With r²SCAN, we obtain for Sc4PAs3 (Cmmm) (+3% uniaxial strain along [010]) a lattice constant a of 7.658 Å, a lattice constant b of 11.20 Å, a lattice constant c of 3.824 Å, a density of 4.410 g/cm³, a mean distance to the nearest neighbour of 2.699 Å and a shortest distance from As to its first shell of neighbours of 2.706 Å. Calculations on I4/m Ti5Se4(110) on Pm-3m YPd3(110) with r2SCAN+rVV10 yield a work of separation of 1.91 J/m², a shortest distance across of 2.36 Å and a contact potential of -0.891 eV. Calculations on tetragonal AlGaAs$_2$ (100) [zincblende (110)] on top of tetragonal ZnSnAs$_2$ (110) with r2SCAN+rVV10 with dielectric-dependent hybrid r2SCAN band edges (remark: not checked against measurements) yield a valence offset (film less substrate) of -0.48 eV and a conduction offset (film less substrate) of 0.75 eV. With r2SCAN+rVV10, we obtain for a-Nb$_2$O$_5$-SiO$_2$-TiO$_2$ (molar ratio 40.8:49.3:9.9) (remark: a learned potential made the glass) a mean Born charge (Nb) of 5.74 e, a mean Born charge (O) of -2.18 e, a mean Born charge (Si) of 3.85 e and a mean Born charge (Ti) of 4.64 e.